Computed values

CuGa$_3$P$_2$Se$_2$ (P-4m2) by r2SCAN meta-GGA → largest linear electro-optic coefficient 2.85 pm/V, maximum electro-optic figure of merit n³r 82.2 pm/V, max. EO figure of merit n³r/ε$_r$ (ε$_r$ parallel to the field) 7.10 pm/V
Ca3Ti2O7 (Cmc21) by r2SCAN meta-GGA → largest linear electro-optic coefficient 33.9 pm/V, maximum electro-optic figure of merit n³r 370 pm/V, max. EO figure of merit n³r/ε$_r$ (ε$_r$ parallel to the field) 4.56 pm/V
gamma-BaAlF5 (P21) by r2SCAN meta-GGA → largest linear electro-optic coefficient 1.86 pm/V, maximum electro-optic figure of merit n³r 6.17 pm/V, max. EO figure of merit n³r/ε$_r$ (ε$_r$ parallel to the field) 0.61 pm/V
LiCl (P6$_3$mc) by r2SCAN meta-GGA → largest linear electro-optic coefficient 1.67 pm/V, maximum electro-optic figure of merit n³r 6.25 pm/V, max. EO figure of merit n³r/ε$_r$ (ε$_r$ parallel to the field) 1.34 pm/V
ZnIn$_2$SeS$_3$ (P1) by r2SCAN and r2SCAN+rVV10 → largest linear electro-optic coefficient 4.49 pm/V, maximum electro-optic figure of merit n³r 64.8 pm/V, max. EO figure of merit n³r/ε$_r$ (ε$_r$ parallel to the field) 6.80 pm/V
Al$_2$TiO$_5$ (Cmc2$_1$) by r2SCAN meta-GGA → largest linear electro-optic coefficient 3.21 pm/V, maximum electro-optic figure of merit n³r 23.6 pm/V, max. EO figure of merit n³r/ε$_r$ (ε$_r$ parallel to the field) 1.80 pm/V
BaZn2Ti2O7 (Imm2) by r2SCAN meta-GGA → largest linear electro-optic coefficient 13.1 pm/V, maximum electro-optic figure of merit n³r 129 pm/V, max. EO figure of merit n³r/ε$_r$ (ε$_r$ parallel to the field) 5.10 pm/V
BiCuMo$_2$O$_8$ (P1) by r2SCAN meta-GGA → largest linear electro-optic coefficient 17.2 pm/V, maximum electro-optic figure of merit n³r 423 pm/V, max. EO figure of merit n³r/ε$_r$ (ε$_r$ parallel to the field) 10.8 pm/V
SrBi$_2$SnO$_6$ (R3) by r2SCAN meta-GGA → largest linear electro-optic coefficient 23.2 pm/V, maximum electro-optic figure of merit n³r 266 pm/V, max. EO figure of merit n³r/ε$_r$ (ε$_r$ parallel to the field) 7.91 pm/V